At the DFT-r2SCAN level, Li on Al's site next to Y on Al's site in wurtzite AlN (space group P63mc) shows a metastable transition level above valence band (0/-1) of 0.67 eV.
According to DFT-HSE06, a missing O atom paired with a missing O atom in wurtzite zinc monoxide has a metastable transition level above valence band (+3/+2) of 0.40 eV, a metastable transition level below conduction band (+3/+2) of 2.14 eV, a metastable transition level above valence band (+2/+1) of 2.04 eV, a metastable transition level below conduction band (+2/+1) of 0.49 eV, a metastable transition level above valence band (+1/0) of 1.55 eV and a metastable transition level below conduction band (+1/0) of 0.98 eV.
According to DFT-HSE06, a substitutional F impurity at the O site paired with a substitutional C impurity at the O site in baddeleyite-type hafnium(IV) oxide has a metastable transition level above valence band (+1/0) of 2.73 eV, a metastable transition level below conduction band (+1/0) of 2.96 eV, a metastable transition level above valence band (0/-1) of 2.54 eV and a metastable transition level below conduction band (0/-1) of 3.15 eV.
At the DFT-HSE06 level, a substitutional N impurity at the O site paired with a substitutional Be impurity at the Ga site in monoclinic gallium sesquioxide shows a metastable transition level above valence band (0/-1) of 2.00 eV and a metastable transition level below conduction band (0/-1) of 2.18 eV.